First-principles data

YAgSnSe3 (space group Cmcm, no. 63)
functional: DFT (r2SCAN)
remark: has imaginary modes
most imaginary phonon frequency: -68 cm-1
highest phonon frequency: 214 cm-1
highest longitudinal phonon frequency at gamma: 214 cm-1